Calculated properties

We ran r²SCAN on Sc4Pt3Al16 (P4/mmm, #123) and found that its elastic constant (C11) is 183 GPa, its elastic constant (C12) is 86.2 GPa, its elastic constant (C13) is 58.6 GPa, its elastic constant (C33) is 209 GPa, its elastic constant (C44) is 44.4 GPa and its elastic constant (C66) is 92.5 GPa.
We ran r2SCAN+U on YBiFe6(BO3)8 (P2, #3) and found that its elastic constant (C46) is -26.7 GPa.
When In2MoTeO8 (Cmmm, #65) is calculated with r²SCAN, the elastic constant (C11) is 376 GPa, the elastic constant (C12) is -12.4 GPa, the elastic constant (C13) is 91.0 GPa, the elastic constant (C22) is 254 GPa, the elastic constant (C23) is 71.1 GPa and the elastic constant (C33) is 377 GPa.
We ran r²SCAN on CuGe2As3 (Cc, #9) and found that its elastic constant (C46) is -10.4 GPa.
We ran r²SCAN on HoRh3B (Pm-3m, #221) and found that its elastic constant (C11) is 374 GPa, its elastic constant (C12) is 111 GPa and its elastic constant (C44) is 77.2 GPa.
When SeS (P1, #1) is calculated with r2SCAN+rVV10, the elastic constant (C44) is 14.5 GPa, the elastic constant (C55) is 17.9 GPa, the elastic constant (C66) is 6.0 GPa, the elastic constant (C14) is 6.3 GPa, the elastic constant (C15) is -0.6 GPa and the elastic constant (C16) is -0.7 GPa.
We ran r²SCAN on Ta3W (Cmmm, #65) and found that its elastic constant (C11) is 316 GPa, its elastic constant (C12) is 173 GPa, its elastic constant (C13) is 195 GPa, its elastic constant (C22) is 306 GPa, its elastic constant (C23) is 176 GPa and its elastic constant (C33) is 313 GPa.
When Bi3InS6 (R3m) is calculated with r2SCAN+rVV10, the elastic constant (C11) is 84.8 GPa, the elastic constant (C12) is 45.6 GPa, the elastic constant (C13) is 18.4 GPa, the elastic constant (C33) is 35.5 GPa, the elastic constant (C44) is 13.1 GPa and the elastic constant (C14) is 1.3 GPa.